DFT results

cubic Ru2NbTi (Fm-3m, #225) was studied in PET-OMAD-S (machine-learned potential), where its volume of the unit cell equals 237.5 Å³ and its number of formula units Z equals 4.

monoclinic Zn2Sn2PBiSb2 (C2, #5) was studied in PBEsol, where its volume of the unit cell (16 atoms) equals 467.8 Å³ and its volume per atom equals 29.24 Å³.